Mg1 O6 Pb2 U1 (space group P2_1/c, monoclinic)
functional: r2SCAN meta-GGA
remark: with spin-orbit coupling
energy relative to competing phases: 41 meV atom⁻¹